NiMn3Ag4O8 in C2/m
functional: PBE+U
unit-cell volume (32 atoms): 379.5 Å³
volume per atom: 11.86 Å³

villiaumite (NaF)
functional: PET-MAD-S 1.6+D3(BJ) (machine-learned potential)
unit-cell volume (8 atoms): 95.13 Å³
volume per atom: 11.89 Å³

MoMgN2 in P63/mmc
functional: LDA
unit-cell volume (8 atoms): 74.38 Å³
volume per atom: 9.297 Å³

MgGa2S2Te2 in C2
functional: BEEF-vdW
unit-cell volume (14 atoms): 395.4 Å³

GaTlSSe in R3m
functional: r²SCAN+D3(BJ)
unit-cell volume (hexagonal axes): 615.0 Å³
number of atoms in the cell: 24

ZnTmCsTe3 in Cmcm
functional: r²SCAN+D4
unit-cell volume (Z = 4): 851.8 Å³
volume per atom: 35.49 Å³

ZrSc2N in Immm
functional: PBEsol
unit-cell volume (Z = 2): 141.8 Å³

BiSnAu3Sb in Cmcm
functional: optB88-vdW
unit-cell volume (24 atoms): 605.1 Å³